Computed values

Compound	Symmetry	Method	Result
V-Sn compound VSn2	Fddd, No. 70	r²SCAN	V 3d partial density of states at the Fermi level per eV per V atom 0.75; Sn 5s partial density of states at the Fermi level per eV per Sn atom 0.040; Sn 5p partial density of states at the Fermi level per eV per Sn atom 0.26
AgCuCdSiSe4	I-4, No. 82	r²SCAN	rms displacement of Ag along c at 298 K 0.187 Å; r.m.s. amplitude of thermal vibration of Ag transverse to the c-axis at T = 298 K 0.169 Å; rms displacement of Cu along c at 298 K 0.145 Å; r.m.s. amplitude of thermal vibration of Cu transverse to the c-axis at T = 298 K 0.153 Å; rms displacement of Cd along c at 298 K 0.154 Å; r.m.s. amplitude of thermal vibration of Cd transverse to the c-axis at T = 298 K 0.136 Å
AuSi	Cmcm	r²SCAN	Im ε_inter at ħω = 0.5 eV 4.3; Im ε_inter at ħω = 0.75 eV 6.3; Im ε_inter at ħω = 1 eV 13; Im ε_inter at ħω = 1.25 eV 13; Im ε_inter at ħω = 1.5 eV 16; Im ε_inter at ħω = 2 eV 16
BaCoTaO5	C2/c	r2SCAN+U	maximum spin moment within an atomic sphere 2.85 μ_B